First-principles data

Ag5Br4Cl2 (space group C2/m) / r2SCAN+rVV10 / average Bader charge of Ag 0.58 e / average Bader charge of Br -0.42 e / average Bader charge of Cl -0.60 e
Mn4AuSiC2 (space group P-6m2) / DFT-r2SCAN / cell volume per atom 11.4 Å³/atom
Co2S3 (cobalt sulfide) (space group R-3c) / DFT-r2SCAN / incompressibility K 144 GPa
Sc4IrAl intermetallic (space group F-43m) / DFT-r2SCAN / elastic stiffness constant C11 148 GPa / elastic stiffness constant C12 54.7 GPa / elastic stiffness constant C44 28.0 GPa
Ba2CmTaO6 (space group R-3) / DFT-r2SCAN / electron density-of-states effective mass 2.6 m₀ / effective conduction band density of states (300 K) 1e+20 cm⁻³ / E(next same-spin CB) − E(lowest CB) 0.04 eV / effective mass of holes 6.5 m₀ / density of states effective mass of holes 7.4 m₀ / effective density of states at the valence band edge at 300 K 5.1e+20 cm⁻³
Ti4Cu2O (titanium copper oxide) (space group Fd-3m), (100) surface, terminated by a half layer of Ti2O2, with 2 Cu beneath / DFT-r2SCAN / specific surface energy 2.20 J m-2
BeGa2GeAs4 (211) (space group I-42m) / r2SCAN+rVV10 / specific surface energy 1.01 J m-2
Ge8SSe2Te5 (space group P1), neutral Te vacancy (site 3 of 5), vs. pure elements, 48 atoms/cell / DFT-HSE06 (remark: doubtful: it includes the strain energy of another functional's geometry) / E_form 2.35 eV
YMnTeO6 (space group C2/c), at 600 kelvin / r2SCAN+U / phonon thermal conductivity 4.1 W/mK / k_L (no isotope scattering) 4.1 W/mK / κ_L at 100 nm grain size 3.3 W/mK / thermal diffusivity of the lattice 1.3 mm²/s / constant-volume volumetric heat capacity ρc_v 3.06 MJ/(m³ K) / heat-capacity-weighted anharmonic phonon linewidth as a percentage of frequency 3.0
a-Ta0.58Pb0.42O1.87 / r2SCAN+rVV10 (remark: a learned potential made the glass) / mass density (ρ) 8.109 g cm⁻³ / E-modulus 52.932 GPa / ⟨CN_cation⟩ 5.700 / average bond length 2.206 Å / formation energy -2.554 eV atom⁻¹
Zr3TaZn8 intermetallic (space group R3m) / DFT-r2SCAN / rigidity modulus 78.4 GPa / E-modulus 195 GPa / Poisson's ratio (μ) 0.24 / calculated density 8.44 g cm⁻³ / incompressibility K 125 GPa / universal anisotropy factor A_U 0.00
Al3PAs2 (space group P63mc), uniaxially strained by -3% along [1-100], zero transverse strain / sX-LDA / theoretical band gap 1.64 eV